Computed values

WC run on BeMgGeTe4 [I-4] finished: unit cell volume = 410.3 Å³, number of atoms in the cell = 14
PBEsol run on monoclinic Al2In3PSb4 [Cm, monoclinic] finished: unit cell volume = 601.1 Å³, number of formula units Z = 2
PET-OMat-S (machine-learned potential) run on half-Heusler IrMnSn finished: unit cell volume (12 atoms) = 232.1 Å³
MACE-MPA-0+D3(BJ) (machine-learned potential) run on tetragonal BaCaO6Sn2 [I-42m, tetragonal] finished: unit cell volume = 271.0 Å³, number of atoms in the cell = 20
PET-OMAD-S (machine-learned potential) run on monoclinic AlN3SiSr [P21, monoclinic] finished: unit cell volume = 146.4 Å³, number of atoms in the cell = 12, volume per atom = 12.20 Å³
r2SCAN run on Na4SO5 [I4] finished: unit cell volume (Z = 2) = 231.0 Å³, volume per atom = 11.55 Å³
r2SCAN run on A15 trichromium silicide finished: unit cell volume = 91.68 Å³, number of atoms in the cell = 8, volume per atom = 11.46 Å³
PET-OMat-S (machine-learned potential) run on monoclinic Cr3NiP4 [Cc, monoclinic] finished: unit cell volume (Z = 4) = 395.4 Å³
SevenNet-l3i5 (machine-learned potential) run on CsCl-type zirconium cobalt (remark: not the ground state) finished: unit cell volume (2 atoms) = 32.58 Å³
r2SCAN run on tetragonal LaLiN [P4/nmm, tetragonal] finished: unit cell volume = 116.3 Å³, number of formula units Z = 2
r2SCAN run on AmTiSbO6 [P312] finished: unit cell volume = 118.4 Å³, number of formula units Z = 1
r2SCAN run on NaTaSb2O6 [P-31c] finished: unit cell volume = 338.6 Å³, number of formula units Z = 2
PBEsol run on orthorhombic NbO4V [Cmmm, orthorhombic] finished: unit cell volume (12 atoms) = 129.2 Å³
r2SCAN run on Y2Mg3Zn2 [C2/m] finished: unit cell volume = 322.8 Å³, number of atoms in the cell = 14, volume per atom = 23.06 Å³
PBE+D3 run on orthorhombic molybdenum borocarbide (Mo2BC) [Cmcm, orthorhombic] finished: unit cell volume = 162.7 Å³, number of formula units Z = 4
r2SCAN+rVV10 run on orthorhombic AgBr5Na2Sr [Cmc21, orthorhombic] finished: unit cell volume = 1131 Å³, number of atoms in the cell = 36, volume per atom = 31.43 Å³
PET-OMAD-S (machine-learned potential) run on tetragonal O6ReW [P4/mmm, tetragonal] finished: unit cell volume = 107.9 Å³, number of formula units Z = 1, volume per atom = 13.49 Å³
PBEsol run on orthorhombic HgNTa3 [Cmcm, orthorhombic] finished: unit cell volume = 305.8 Å³, number of atoms in the cell = 20
r2SCAN run on orthorhombic silicon phosphide finished: unit cell volume (48 atoms) = 1048 Å³
r2SCAN run on cubic Ag2ErIn [Fm-3m, cubic] finished: unit cell volume = 332.7 Å³, number of formula units Z = 4
HSE06 run on tetragonal CaCu2Se4Si [I-42m, tetragonal] finished: unit cell volume = 375.9 Å³, number of formula units Z = 2
GFN1-xTB (tight binding) run on tetragonal CdPb3Te4 [I4/mmm, tetragonal] finished: unit cell volume (32 atoms) = 955.6 Å³
r2SCAN run on Ra2SrRhO6 [Fm-3m] finished: unit cell volume (Z = 4) = 641.6 Å³
PBEsol+D3 run on cubic InMg7 [Fm-3m, cubic] finished: unit cell volume = 694.6 Å³, number of formula units Z = 4, volume per atom = 21.71 Å³
LDA run on rhombohedral scandia (Sc2O3) [R-3c, rhombohedral] finished: unit cell volume (hexagonal axes) = 335.5 Å³, number of atoms in the cell = 30
r2SCAN run on alpha-lithium gallium oxide [R-3m, rhombohedral] finished: unit cell volume (hexagonal axes) = 105.5 Å³, number of formula units Z = 3, volume per atom = 8.790 Å³
PBE run on rhombohedral Ge2PbSn [R3m, rhombohedral] finished: unit cell volume (hexagonal axes, Z = 3) = 383.2 Å³
PBE+D3 run on wurtzite GaSb [P63mc] finished: unit cell volume = 119.0 Å³, number of formula units Z = 2
r2SCAN run on hexagonal Ac3NS3 [P63/m, hexagonal] finished: unit cell volume (Z = 2) = 440.0 Å³, volume per atom = 31.43 Å³
PBEsol run on rock-salt nickel hydride finished: unit cell volume = 49.60 Å³, number of formula units Z = 4
r2SCANh run on monoclinic La7O24Rb24Re [Pm, monoclinic] finished: unit cell volume (56 atoms) = 1393 Å³, volume per atom = 24.87 Å³
PET-OMAD-S (machine-learned potential) run on monoclinic Al2GaN2P [P21, monoclinic] finished: unit cell volume (12 atoms) = 159.6 Å³, volume per atom = 13.30 Å³